Simulation summary

## WPtTe<sub>4</sub> [P2/m]
rVV10 results
cell volume V: 165.5 Å³
number of atoms in the cell: 6
volume per atom: 27.59 Å³

## NbSe<sub>2</sub>Cl<sub>2</sub> [P-1]
r²SCAN+rVV10 results
unit cell volume (10 atoms): 237.7 Å³

## CoNiIr [P3m1]
PBEsol results
unit cell volume: 35.92 Å³
number of atoms in the cell: 3

## Mg3Zn3Se4O2 [R32]
SCAN results
conventional cell volume (hexagonal axes): 698.1 Å³
number of atoms in the cell: 36

## Ga4Sn3Pb [I-42m]
MACE-MPA-0 (machine-learned potential) results
volume of the unit cell (Z = 2): 392.9 Å³

## Mg<sub>17</sub>La<sub>2</sub> [P6<sub>3</sub>/mmc]
PBE results
unit cell volume (38 atoms): 942.9 Å³

## TiZnIn [P6<sub>3</sub>/mmc]
HSE06 results
unit cell volume: 105.5 Å³
number of formula units Z: 2

## Li<sub>4</sub>BiS<sub>2</sub>Br<sub>3</sub> [P3m1]
r²SCAN+D4 results
unit cell volume (20 atoms): 478.0 Å³